Formula	Space group	System	Theory	Remark	Electronic heat capacity coefficient [mJ/(mol K²)]
orthorhombic SrMn<sub>2</sub>N<sub>3</sub>	Cmcm, No. 63	-1.5% biaxial strain in the (010) plane	PBEsol+DMFT	-	26.850
ZrTaNbN	P4/nmm	-	PBEsol+DMFT	-	5.156
tetragonal TaCo<sub>4</sub>Al<sub>3</sub>	I4/mmm, No. 139	(100)-oriented surface, 4.1 Å film	PBEsol+DMFT	-	19.416
tetragonal ScRuCo<sub>2</sub>C	P4/mmm, No. 123	-	PBEsol+DMFT	-	16.505
trigonal IrCo<sub>3</sub>Ni<sub>4</sub>Ge<sub>4</sub>	P3m1, No. 156	-	PBEsol+DMFT	-	33.38
hexagonal WVTe<sub>4</sub>	P-6m2, No. 187	-	PBEsol+DMFT	-	19.128
orthorhombic Co<sub>2</sub>S	Cmcm, No. 63	-	PBEsol+DMFT	-	7.953
monoclinic RbRuS<sub>2</sub>	C2/c, No. 15	-	PBEsol+DMFT	-	6.432
cubic NbRuCoGa	F-43m, No. 216	on the lattice of NbRuCoAl	PBEsol+DMFT	-	21.416
orthorhombic triiron aluminide (Fe<sub>3</sub>Al)	Cmcm, No. 63	-	PBEsol+DMFT	-	71.76
hexagonal Hf<sub>2</sub>CoAl<sub>3</sub>	P6<sub>3</sub>/mmc, No. 194	-	PBEsol+DMFT	-	28.092
Ni7SnAl4	P-3m1	-	PBEsol+DMFT	-	15.19
CrB-type molybdenum monoboride (MoB)	-	(100)-oriented surface, 4.7 Å film	PBEsol+DMFT	-	4.602
monoclinic TiSnSe<sub>4</sub>	C2/m, No. 12	-	PBEsol+DMFT	-	5.784
tetragonal Ni<sub>10</sub>PbSiAs<sub>2</sub>	I4/mmm, No. 139	-	PBEsol+DMFT	-	32.00
tetragonal VPt	P4/mmm, No. 123	-	PBEsol+DMFT	-	4.646
Ti5Ir7	P-3m1	-	PBEsol+DMFT	-	39.12
L12 Ni3Co	Pm-3m	-	PBEsol+DMFT	-	112.84
trigonal Hf<sub>2</sub>VSSe<sub>5</sub>	P3m1, No. 156	-	PBEsol+DMFT	-	32.472
orthorhombic BaCu<sub>3</sub>O<sub>4</sub>	Cmmm, No. 65	-	PBEsol+DMFT	-	22.408
tetragonal Ti<sub>2</sub>VSi<sub>2</sub>	P4/mbm, No. 127	(100)-oriented surface, 9.6 Å film	PBEsol+DMFT	-	22.125
orthorhombic Ni<sub>3</sub>Ag<sub>5</sub>	Cmmm, No. 65	-	PBEsol+DMFT	-	31.048
orthorhombic Fe<sub>2</sub>PdAl<sub>2</sub>B<sub>2</sub>	Cmmm, No. 65	-0.8% biaxial strain in the (001) plane	PBEsol+DMFT	-	37.667
tetragonal RhNi<sub>3</sub>	I4/mmm, No. 139	(100)-oriented surface, 3.5 Å film	PBEsol+DMFT	-	86.92
tetragonal Sc<sub>3</sub>CoIn<sub>2</sub>	P4/mmm, No. 123	(110)-oriented surface, 4.5 Å film	PBEsol+DMFT	-	10.854
Ta2NiIrPt2Zn2	C222	+0.8% biaxial strain in the (001) plane	PBEsol+DMFT	-	17.840
monoclinic Rh<sub>2</sub>Co	C2/m, No. 12	-1.5% uniaxial strain along [010]	PBEsol+DMFT	-	26.298
orthorhombic NiGe	Pnma	-	PBEsol+DMFT	-	1.430
tetragonal Ti<sub>2</sub>Ag<sub>2</sub>CoCuAl<sub>2</sub>	P-4m2, No. 115	-	PBEsol+DMFT	-	17.176
cubic TaCo	Pm-3m, No. 221	-	PBEsol+DMFT	not the ground state	13.514
Sc3Pd2Zn	P4/mmm	-	PBEsol+DMFT	-	9.372
rhombohedral CoPd	R-3m, No. 166	(0001)-oriented surface, 8.4 Å film	PBEsol+DMFT	-	51.60